| Crystal | Symmetry | System | Functional | Transition level above valence band (0/-1) [eV] | Transition level below conduction band (0/-1) [eV] |
|---|---|---|---|---|---|
| ordered CuGaTe0.5S1.5 | C2 | vacancy on the Cu sublattice (V_Cu) | r2SCAN with HSE06 band edges | 0.05 | 1.72 |